DFT results

Q: What does GGA-PBE give for HfN₂Ta (P6̄m2, #187)?
A: The heat of formation is -1.33 eV per atom.

Task: estimate the r²SCAN result for melilite-type Ca₂Ge₂MgO₇.
Answer: heat of formation -2.57 eV per atom

Q: What does r²SCAN give for GeMn₃Te₂ (R3̄m, #166)?
A: The heat of formation is -0.30 eV per atom.

Task: estimate the GGA-PBEsol result for AlNb₄Sn₂Ti (I4/mcm, #140).
Answer: heat of formation -0.31 eV per atom

Q: What does GGA-PBE give for Ga₂LiNi (Fm3̄m, #225)?
A: The heat of formation is -0.38 eV per atom.

Q: What does GGA-PBEsol give for N₃Ti₂Zr (Immm, #71)?
A: The heat of formation is -1.91 eV per atom.

Q: What does r²SCAN give for beta-tricopper antimonide?
A: The heat of formation is 0.21 eV per atom.
As measured, Cu3Sb (phase not stated) has a formation enthalpy of -2.5 kcal/mol (298 K).

Task: estimate the HSE result for CaEu₂H₆ (P6̄2m, #189).
Answer: heat of formation -0.61 eV per atom